At the r2SCAN level, tetragonal LaPt<sub>2</sub>As<sub>2</sub> (P4/nmm, tetragonal) shows an average volume per atom of 19.8 A^3/atom.